Computed values

Calculations on Gd5Si3 (P63/mcm) with r2SCAN yield a total magnetic moment of 38.01 μB per formula unit. With r2SCAN+rVV10, we obtain for Rb2Pb2TeSe2 (C2/c) a total spin moment of 0.00 μB/formula unit. With r2SCAN, we obtain for hexagonal ScVC2 (P-6m2, #187) a net magnetic moment of 0.00 μB per formula unit. Calculations on monoclinic MgCrP2O7 (P2_1/c, #14) with r2SCAN+U yield a net moment of 0.00 μB per formula unit. Calculations on tetragonal ScMnPt2 (P4/mmm, #123) with r2SCAN (remark: other calculations of this phase find no net moment) yield a net moment of 3.92 μB per formula unit. With r2SCAN, we obtain for tetragonal SrAcH5 (I4_1md, #109) a net magnetic moment of 0.00 μB per formula unit. Calculations on monoclinic AgBiSn2Se4 (C2/m, #12) with HSEsol yield a net moment of 0.00 μB per formula unit. With r2SCAN, we obtain for orthorhombic NaMgF3 (Cmcm, #63) a magnetic moment per formula unit of 0.00 μB. With r2SCAN, we obtain for hexagonal TiAu3Al2 (P6_3/mmc, #194) a total magnetic moment of 0.00 μB/formula unit. Calculations on orthorhombic Y3Te2 (Pnma, #62) with r2SCAN+rVV10 yield a net magnetic moment of 0.00 μB per formula unit. With LDA, we obtain for cubic MnF3 (Pm-3m, #221) a total magnetic moment per formula unit of 4.0 μB. With r2SCAN+rVV10, we obtain for triclinic ScSiTeSe2 (P-1, #2) a magnetic moment of 0.00 μB per formula unit. Calculations on monoclinic Mg2VTaN4 (P2/m, #10) with PBEsol+SOC (remark: another spin order may be lower) yield a magnetic moment of 1.40 μB/formula unit. With r2SCANh, we obtain for triclinic GeWO5 (P-1, #2) a net magnetic moment of 0.00 μB per formula unit. With HSE06, we obtain for MnNiPdS6 (P312) (remark: not the ground state) a total magnetic moment of 3.00 μB/formula unit. Calculations on orthorhombic LaMg2Ni (Cmcm, #63) with r2SCAN yield a magnetic moment of 0.00 μB/formula unit.